Calculated properties

1. P4/nmm CuMnAs(001) on P-4m2 Si3Ge(110) [diamond structure (100)]: r²SCAN+rVV10 with HSE06 band edges (remark: this method failed a lab check: a barrier's change between two metals on one substrate) electron Schottky barrier 0.620 eV, hole Schottky barrier 0.205 eV
2. Pm-3m HfIr3(110)/Pnma SrGd2O4(001) Schottky contact: r²SCAN+rVV10 with HSE06 band edges (remark: this method failed a lab check: a barrier's change between two metals on one substrate; 4f levels left out) electron Schottky barrier 1.98 eV, hole Schottky barrier 3.11 eV
3. P63/mmc Mg(10-10)/Pmc21 InGaN2(100) [wurtzite (11-20)] Schottky contact: r²SCAN+rVV10 with HSE06 band edges (remark: this method failed a lab check: a barrier's change between two metals on one substrate) electron Schottky barrier 0.465 eV, hole Schottky barrier 1.13 eV
4. Rh(111) bonded to YF3(111): r²SCAN+rVV10 with HSE06 band edges electron Schottky barrier 4.46 eV
5. RhGa on F-terminated diamond(110): r²SCAN with HSE06 band edges (remark: this method failed its lab check) electron Schottky barrier 0.88 eV, hole Schottky barrier 4.42 eV
6. Sr5Si3/β-Ga2O3(100) Schottky junction: r²SCAN with HSE06 band edges (remark: this method failed its lab check) electron Schottky barrier 0.12 eV, hole Schottky barrier 4.07 eV
7. P63/mmc PdTe(10-10)/R-3m CdCN2(01-12) Schottky contact: r²SCAN+rVV10 with HSE06 band edges (remark: this method failed a lab check: a barrier's change between two metals on one substrate) electron Schottky barrier 2.92 eV, hole Schottky barrier 0.67 eV
8. AuSn/Ga2AsSb(001) Schottky junction: r²SCAN with HSE06 band edges (remark: this method failed its lab check) electron Schottky barrier 0.31 eV, hole Schottky barrier 0.11 eV
9. TiP/Ge(100) Schottky junction: r²SCAN with HSE06 band edges (remark: this method failed its lab check) electron Schottky barrier 0.43 eV, hole Schottky barrier 0.22 eV
10. I4/mmm WSi2(110)/F-43m SiGe(110) Schottky contact, fit 2: r²SCAN+rVV10 with HSE06 band edges (remark: this method failed a lab check: a barrier's change between two metals on one substrate) electron Schottky barrier 0.856 eV, hole Schottky barrier 0.153 eV
11. Fm-3m Pt(111)/R-3m RbDyS2(10-14) Schottky contact: r²SCAN+rVV10 with HSE06 band edges (remark: this method failed a lab check: a barrier's change between two metals on one substrate; 4f levels left out) electron Schottky barrier 1.36 eV, hole Schottky barrier 1.78 eV
12. ZrSi2 on Si(001), with segregated In: r²SCAN with HSE06 band edges (remark: this method failed its lab check) electron Schottky barrier 0.45 eV, hole Schottky barrier 0.67 eV
13. Pt(111) on Al2O3(11−20) (corundum structure): r²SCAN+rVV10 with HSE06 band edges electron Schottky barrier 3.96 eV
14. monolayer MoSi2N4 on Cu(111): r²SCAN+rVV10 with HSE06 band edges (remark: this method failed a lab check: a barrier's change between two contacts, against spectra) electron Schottky barrier 0.616 eV, hole Schottky barrier 1.76 eV
15. NiP/Ga2AsSb(001) Schottky junction: r²SCAN with HSE06 band edges (remark: this method failed its lab check) electron Schottky barrier 0.21 eV, hole Schottky barrier 0.20 eV
16. ZrAg/Si(100) Schottky junction: r²SCAN with HSE06 band edges (remark: this method failed its lab check) electron Schottky barrier 0.18 eV, hole Schottky barrier 0.94 eV
17. TiN/AlN(0001) Schottky junction: r²SCAN with HSE06 band edges (remark: this method failed its lab check) electron Schottky barrier 3.37 eV, hole Schottky barrier 2.24 eV
18. Fd-3m Pd13Te3(110)/P-4m2 InGaSb2(100) [zincblende (110)] Schottky contact: r²SCAN+rVV10 with HSE06 band edges (remark: this method failed a lab check: a barrier's change between two metals on one substrate) electron Schottky barrier -0.13 eV, hole Schottky barrier 0.25 eV
19. NiSi2/N-terminated diamond(100) Schottky junction: r²SCAN with HSE06 band edges (remark: this method failed its lab check) electron Schottky barrier 3.32 eV, hole Schottky barrier 1.97 eV
20. Gd3Si5 on Si(111), with segregated Bi: r²SCAN with HSE06 band edges (remark: this method failed its lab check; 4f levels left out) electron Schottky barrier 0.05 eV, hole Schottky barrier 1.07 eV
21. a-Be2Pr2O5–GaN interface: r²SCAN with hybrid band edges (remark: a learned potential made the glass; this method failed a lab check: barrier for electrons; 4f levels left out) conduction band step from GaN to Be2Pr2O5 1.761 eV
22. Pm-3m FeNi3(111)/Fm-3m Mg2Sn(111) Schottky contact: r²SCAN+rVV10 with HSE06 band edges (remark: this method failed a lab check: a barrier's change between two metals on one substrate) electron Schottky barrier -0.14 eV, hole Schottky barrier 0.18 eV
23. P-3m1 PtSe2(0001) on Pmc21 AlGaN2(110) [wurtzite (10-10)]: r²SCAN+rVV10 with HSE06 band edges (remark: this method failed a lab check: a barrier's change between two metals on one substrate) electron Schottky barrier 2.59 eV, hole Schottky barrier 1.80 eV
24. Zr5Si3/GaP(110) Schottky junction: r²SCAN with HSE06 band edges (remark: this method failed a lab check: a barrier's change between two contacts on one III–V crystal; this method failed a lab check: a barrier's change between two nitrides or other such compounds on Si or Ge) electron Schottky barrier 1.08 eV, hole Schottky barrier 1.15 eV
25. P-6m2 MoC(11-20)/P63/mmc BN(0001) Schottky contact: r²SCAN+rVV10 with HSE06 band edges (remark: this method failed a lab check: a barrier's change between two metals on one substrate) electron Schottky barrier 2.70 eV, hole Schottky barrier 2.81 eV
26. VNi3/O-terminated diamond(110) Schottky junction: r²SCAN with HSE06 band edges (remark: this method failed its lab check) electron Schottky barrier 3.43 eV, hole Schottky barrier 1.87 eV
27. Be_Ga substitutional defect at the interface between Pt(311) and GaN(10-10), 2.02×10¹⁴ atoms/cm²: DFT (r2SCAN) (remark: an idealized interface; this method failed its lab check on Si and Ge) ΦBn 1.46 eV, p-type Schottky barrier height 0.90 eV
28. Ti3Cu4/ZnS(110) Schottky junction: r²SCAN with HSE06 band edges (remark: this method failed its lab check) electron Schottky barrier 0.47 eV, hole Schottky barrier 2.89 eV
29. Pnma Co2Si(001) on P63mc AlN(11-20): r²SCAN+rVV10 with HSE06 band edges (remark: this method failed a lab check: a barrier's change between two metals on one substrate) electron Schottky barrier 2.82 eV, hole Schottky barrier 2.83 eV
30. Pm-3n V3Ge(110)/Fm-3m Mg2Sn(110) Schottky contact: r²SCAN+rVV10 with HSE06 band edges (remark: this method failed a lab check: a barrier's change between two metals on one substrate) electron Schottky barrier 0.05 eV, hole Schottky barrier -0.01 eV
31. Pb/GaAs(110) Schottky junction: r²SCAN with HSE06 band edges (remark: this method failed a lab check: a barrier's change between two contacts on one III–V crystal; this method failed a lab check: a barrier's change between two nitrides or other such compounds on Si or Ge) electron Schottky barrier 0.82 eV, hole Schottky barrier 0.40 eV; vs experiment: Pb on GaAs: Schottky barrier for electrons = 0.91 eV (300 K, n-type; average where reported values spread), Schottky barrier for holes = 0.52 eV (single crystal, (100) face, p-type, I-V)
32. I4/mmm NbPd3(001) on Pnma CaTiO3(010): r²SCAN+rVV10 with HSE06 band edges (remark: this method failed a lab check: a barrier's change between two metals on one substrate) electron Schottky barrier 0.245 eV, hole Schottky barrier 3.68 eV